First-principles data

Q: What does DFT-r2SCAN give for GdCuS2 in P21/c?
A: The paramagnetic Curie–Weiss temperature is -5.5 K.